DFT-HSE06 run on tetragonal rhodium aluminide (space group #123) finished: mean density of states in a window of roughly ±0.2 eV centred on EF = 0.178 states/eV per atom, average electron speed at the Fermi level = 7.218 10⁵ m/s
r²SCAN+SOC run on ε-Cu₃Sn (space group #59) finished: mean density of states in a window of roughly ±0.2 eV centred on EF = 0.259 states/eV per atom